Computed values

Q: What does r2SCAN give for monoclinic Ge7C3 [Cm] (on the lattice of Si7C3)?
A: The mean distance to the nearest neighbour is 1.936 Å and the mean distance from the Ge site to its first shell of neighbours is 2.131 Å.

Q: What does r2SCAN give for cubic Cu3TiS4 [P-43m]?
A: The hydrostatic bulk modulus is 39.3 GPa.

Task: estimate the r2SCAN+rVV10 result for CO2 [P42/mnm].
Answer: elastic constant (C11) 12.4 GPa, elastic constant (C12) 8.9 GPa, elastic constant (C13) 9.6 GPa, elastic constant (C33) 17.9 GPa, elastic constant (C44) 9.8 GPa and elastic constant (C66) 10.5 GPa

Q: What does r2SCAN give for orthorhombic Mn2Pd3Pt3 [Pmmm]?
A: The field gradient Vzz (Mn) is -0.61 ×10²¹ V/m², the field gradient's asymmetry (Mn) is 0.43, the quadrupole coupling size (Mn) is 4.85 MHz and the highest NQR line (Mn) is 1.41 MHz.

Q: What does HSE06+SOC give for holes in the valence band of monoclinic Zr3O3N2 [Cm]?
A: The Seebeck coefficient at 900 K (doping 1e+18 per cm³) is 794 μV/K, the Seebeck coefficient at 900 K (doping 1e+19 per cm³) is 595 μV/K, the Seebeck coefficient at 900 K (doping 1e+20 per cm³) is 397 μV/K and the Seebeck coefficient at 900 K (doping 1e+21 per cm³) is 199 μV/K.

Task: estimate the r2SCAN result for Pr2O2S [P-3m1] (at 600 K).
Answer: cubic forces at classical thermal displacements percent of harmonic 21, four phonon percent of heat carrying phonons scattering 8 and tunnelling percent of conductivity 2

Task: estimate the r2SCAN+U result for monoclinic Li6NiFe(CO3)2(PO4)2 [Pm].
Answer: mean field temperature 17 K and Curie Weiss temperature -13 K

Task: estimate the PBE result for monoclinic CsBa2SnS4Cl [P2_1/c].
Answer: lattice constant a 10.074 Å, lattice constant b 8.984 Å, lattice constant c 12.778 Å and cell angle β 91.09 degrees

Task: estimate the r2SCAN+rVV10 result for monoclinic Cs2U3Se8 [C2/m].
Answer: electron mass (along b) 0.26 m_e

Q: What does r2SCAN give for La2GeSi2 [C2/m]?
A: The field gradient Vzz (Ge) is -11.9 ×10²¹ V/m², the field gradient's asymmetry (Ge) is 0.38, the quadrupole coupling size (Ge) is 56.3 MHz and the highest NQR line (Ge) is 9.27 MHz.

Task: estimate the r2SCAN result for tetragonal Rb2KMgF6 [I4/m].
Answer: net moment 0.10 μB per atom

Task: estimate the r2SCAN result for Pd6BP [P-31c].
Answer: permittivity at 633 nm (ε1) -3.1 and permittivity at 633 nm (ε2) 16